[HSE06 with spin–orbit coupling] BaZrGe2O7 in C2, electrons: highest power factor over relaxation time (300 K) = 2.8 ×10¹⁰ W/(m K² s), highest power factor over relaxation time (600 K) = 7.6 ×10¹⁰ W/(m K² s), highest power factor over relaxation time (900 K) = 13 ×10¹⁰ W/(m K² s)